First-principles data

## AlC₃Ta₄ MAX phase
rVV10 results
remark: the same as without the splitting, since it is a metal in rVV10
maximum phonon frequency at Γ with the non-analytical term correction: 688 1/cm